{"formula": "Rh₂Si", "sg": "P6̄2m, No. 189", "xc": "r²SCAN", "unit cell volume [Å³]": 121.1, "number of atoms in the cell": 9}
{"formula": "La2Co4Ge3As", "sg": "Amm2", "xc": "MACE-MPA-0 (machine-learned potential)", "cell volume [Å³]": 341.5, "number of atoms in the cell": 20, "volume per atom [Å³]": 17.08}
{"formula": "CdMgSe₂", "sg": "R3̄m, No. 166", "xc": "GGA-PBEsol", "cell volume V (hexagonal axes) [Å³]": 256.6, "number of formula units Z": 3}
{"formula": "VTiAs2", "sg": "Pmc21", "xc": "HSE", "unit cell volume (Z = 2) [Å³]": 126.7}